{"compound": "Ni3Na2As3", "space_group": "P-6m2, #187", "method": "r2SCAN+rVV10", "density [g/cm³]": 5.15, "cohesive energy [eV/atom]": 3.63, "states at Fermi level [per eV per atom]": 0.53}
{"compound": "rubidium hexafluorostannate(IV)", "space_group": "Fm-3m, #225", "method": "PBE0", "volume [Å³/atom]": 19.7}